PET-OMat-S (machine-learned potential) gives Ga4AlSc3S12 [R3] a cell volume V (hexagonal axes, 60 atoms) of 1188 Å³ and a volume per atom of 19.81 Å³. r2SCAN+U predicts that CoZnBaF7 [P21/c] has a cell volume V of 528.0 Å³ and a number of formula units Z of 4.